First-principles data

CrSeBr (chromium selenide bromide) (space group P42/mmc, No. 131) was studied in r2SCAN+rVV10, where its V/N equals 22.9 Å³/atom.